Task: estimate the r²SCAN result for BiYO4 [P2/c].
Answer: bulk modulus B0 134 GPa

Q: What does r²SCAN give for the (100) face of barium hydroxide bromide (Ba(OH)Br) [Pnma] (H-terminated, with Ba beneath, from the bulk band edges)?
A: The surface electron affinity χ is 0.3 eV.

Task: estimate the GGA-PBE result for wolframite indium orthoniobate.
Answer: formation energy from the elements -2.2 eV atom⁻¹

Task: estimate the rigid-ion Morse (force field) result for ordered Si0.25Ge0.75O2 [P-4] (+2.4% (001) biaxial strain, out-of-plane dimension fixed) (remark: doubtful).
Answer: frequency of the lowest Γ-point optical mode (negative values denote imaginary frequencies) 80.26 cm-1